Task: estimate the PBEsol result for Mg2HfGeO6 (R3) (R3 order with 54% unlike pairs).
Answer: E_rel (reference: R3 ordering, 46% unlike pairs) 20.08 meV/atom